First-principles data

As2ITe [No. 166]
functional: r²SCAN+rVV10
E_hull: 61 meV per atom
atomization energy per atom: 2.55 eV atom⁻¹
DOS at the Fermi level: 0.02 per eV per atom
bare Sommerfeld coefficient: 0.20 mJ/(mol K²)
density ρ: 5.64 g/cc
spin-orbit-corrected formation energy per atom: -0.028 eV atom⁻¹

Ca2PdZn [No. 123]
functional: DFT (r2SCAN)
E_hull: 97 meV per atom
atomization energy per atom: 2.86 eV atom⁻¹
DOS at the Fermi level: 0.63 per eV per atom
bare Sommerfeld coefficient: 5.96 mJ/(mol K²)
density ρ: 4.59 g/cc

CuMg6Si [No. 38]
functional: DFT (r2SCAN)
E_hull: 124 meV per atom
atomization energy per atom: 2.34 eV atom⁻¹
DOS at the Fermi level: 0.35 per eV per atom
bare Sommerfeld coefficient: 6.64 mJ/(mol K²)
density ρ: 2.53 g/cc

C (carbon) [No. 69]
functional: r²SCAN+rVV10
E_hull: 0.0 meV per atom
atomization energy per atom: 7.71 eV atom⁻¹
DOS at the Fermi level: 0.008 per eV per atom
bare Sommerfeld coefficient: 0.019 mJ/(mol K²)
density ρ: 2.27 g/cc
experiment: C (diamond, Fd-3m): cohesive energy = 170 kcal/mol (heat of vaporization); C (graphite, P63/mmc): Sommerfeld coefficient = 0.014 mJ/(mol K²); C (hexagonal, P63/mmc): density = 2.25 g/cm³ (293 K)

AuPd7 [No. 225]
functional: DFT (r2SCAN)
E_hull: 5 meV per atom
atomization energy per atom: 4.04 eV atom⁻¹
DOS at the Fermi level: 1.23 per eV per atom
bare Sommerfeld coefficient: 23.12 mJ/(mol K²)
density ρ: 12.79 g/cc
spin-orbit-corrected formation energy per atom: -0.027 eV atom⁻¹

Sc3Y [No. 44]
functional: DFT (r2SCAN)
E_hull: 40 meV per atom
atomization energy per atom: 4.01 eV atom⁻¹
DOS at the Fermi level: 0.85 per eV per atom
bare Sommerfeld coefficient: 8.00 mJ/(mol K²)
density ρ: 3.43 g/cc

Al2SbZr5 [No. 140]
functional: DFT (r2SCAN)
E_hull: 43 meV per atom
atomization energy per atom: 5.33 eV atom⁻¹
DOS at the Fermi level: 0.97 per eV per atom
bare Sommerfeld coefficient: 18.24 mJ/(mol K²)
density ρ: 6.19 g/cc
spin-orbit-corrected formation energy per atom: -0.560 eV atom⁻¹

CoSnY4 [No. 15]
functional: DFT (r2SCAN)
E_hull: 82 meV per atom
atomization energy per atom: 4.43 eV atom⁻¹
DOS at the Fermi level: 0.62 per eV per atom
bare Sommerfeld coefficient: 8.82 mJ/(mol K²)
density ρ: 5.41 g/cc
spin-orbit-corrected formation energy per atom: -0.350 eV atom⁻¹

Hf2AgN [Cmcm]
functional: DFT (r2SCAN)
E_hull: 28 meV per atom
atomization energy per atom: 6.10 eV atom⁻¹
DOS at the Fermi level: 0.30 per eV per atom
bare Sommerfeld coefficient: 2.80 mJ/(mol K²)
density ρ: 12.7 g/cc
spin-orbit-corrected formation energy per atom: -1.005 eV atom⁻¹

Cu3LiMnSe4 [No. 215]
functional: DFT (r2SCAN)
E_hull: 35 meV per atom
atomization energy per atom: 3.49 eV atom⁻¹
DOS at the Fermi level: 0.41 per eV per atom
bare Sommerfeld coefficient: 8.73 mJ/(mol K²)
density ρ: 5.16 g/cc

AlC3Nb4 MAX phase
functional: DFT (r2SCAN)
E_hull: 12 meV per atom
atomization energy per atom: 7.17 eV atom⁻¹
DOS at the Fermi level: 0.28 per eV per atom
bare Sommerfeld coefficient: 5.28 mJ/(mol K²)
density ρ: 6.95 g/cc
experiment: density = 6.98 g/cm³

MoNb4Ti4 [No. 139]
functional: DFT (r2SCAN)
E_hull: 54 meV per atom
atomization energy per atom: 5.55 eV atom⁻¹
DOS at the Fermi level: 1.43 per eV per atom
bare Sommerfeld coefficient: 30.42 mJ/(mol K²)
density ρ: 7.03 g/cc

FMn4O7 [No. 7]
functional: r²SCAN+U
E_hull: 53 meV per atom
DOS at the Fermi level: 0.03 per eV per atom
bare Sommerfeld coefficient: 0.8 mJ/(mol K²)
density ρ: 5.05 g/cc

C3La3W [No. 63]
functional: DFT (r2SCAN)
E_hull: 18 meV per atom
atomization energy per atom: 6.35 eV atom⁻¹
DOS at the Fermi level: 0.26 per eV per atom
bare Sommerfeld coefficient: 4.27 mJ/(mol K²)
density ρ: 7.48 g/cc
spin-orbit-corrected formation energy per atom: -0.255 eV atom⁻¹

CsYbGeTe3 [Cmcm]
functional: r²SCAN+rVV10
E_hull: 42 meV per atom
atomization energy per atom: 3.45 eV atom⁻¹
DOS at the Fermi level: 0.79 per eV per atom
bare Sommerfeld coefficient: 11.22 mJ/(mol K²)
density ρ: 5.60 g/cc
spin-orbit-corrected formation energy per atom: -1.014 eV atom⁻¹

Au10MgSr [No. 47]
functional: DFT (r2SCAN)
E_hull: 74 meV per atom
atomization energy per atom: 3.45 eV atom⁻¹
DOS at the Fermi level: 0.27 per eV per atom
bare Sommerfeld coefficient: 7.7 mJ/(mol K²)
density ρ: 13.93 g/cc
spin-orbit-corrected formation energy per atom: -0.316 eV atom⁻¹

Hf5AgSn3 [P63/mcm]
functional: DFT (r2SCAN)
E_hull: 28 meV per atom
atomization energy per atom: 5.30 eV atom⁻¹
DOS at the Fermi level: 0.62 per eV per atom
bare Sommerfeld coefficient: 13.05 mJ/(mol K²)
density ρ: 11.91 g/cc
spin-orbit-corrected formation energy per atom: -0.359 eV atom⁻¹

STeW [No. 216]
functional: DFT (r2SCAN)
E_hull: 78 meV per atom
atomization energy per atom: 4.83 eV atom⁻¹
DOS at the Fermi level: 0.68 per eV per atom
bare Sommerfeld coefficient: 4.77 mJ/(mol K²)
density ρ: 8.38 g/cc
spin-orbit-corrected formation energy per atom: -0.431 eV atom⁻¹

Ga5Rh6Si [No. 71]
functional: DFT (r2SCAN)
E_hull: 42 meV per atom
atomization energy per atom: 5.00 eV atom⁻¹
DOS at the Fermi level: 0.32 per eV per atom
bare Sommerfeld coefficient: 9.1 mJ/(mol K²)
density ρ: 10.24 g/cc

Cu4Mg3Sc [No. 123]
functional: DFT (r2SCAN)
E_hull: 65 meV per atom
atomization energy per atom: 3.20 eV atom⁻¹
DOS at the Fermi level: 0.44 per eV per atom
bare Sommerfeld coefficient: 8.24 mJ/(mol K²)
density ρ: 4.92 g/cc

Mn2Ni4GaAl [P4/mmm]
functional: DFT (r2SCAN)
E_hull: 0.0 meV per atom
atomization energy per atom: 4.39 eV atom⁻¹
DOS at the Fermi level: 0.38 per eV per atom
bare Sommerfeld coefficient: 7.12 mJ/(mol K²)
density ρ: 7.64 g/cc

Rh2Si [No. 62]
functional: DFT (r2SCAN)
E_hull: 0.0 meV per atom
atomization energy per atom: 5.93 eV atom⁻¹
DOS at the Fermi level: 0.75 per eV per atom
bare Sommerfeld coefficient: 5.28 mJ/(mol K²)
density ρ: 9.86 g/cc
experiment: density = 9.9 g/cm³ (α-Co2Si type)

Sc3Zr13 [No. 38]
functional: DFT (r2SCAN)
E_hull: 21 meV per atom
atomization energy per atom: 5.38 eV atom⁻¹
DOS at the Fermi level: 0.72 per eV per atom
bare Sommerfeld coefficient: 27.4 mJ/(mol K²)
density ρ: 5.81 g/cc

B6Co21Sc2 [No. 225]
functional: DFT (r2SCAN)
E_hull: 43 meV per atom
atomization energy per atom: 5.17 eV atom⁻¹
DOS at the Fermi level: 0.85 per eV per atom
bare Sommerfeld coefficient: 58.3 mJ/(mol K²)
density ρ: 7.93 g/cc